Calculated properties

Formula; Space group; Theory; r2SCAN gap with SOC [eV]
Na6MoAs4; P63mc; r²SCAN + spin-orbit coupling; 0.99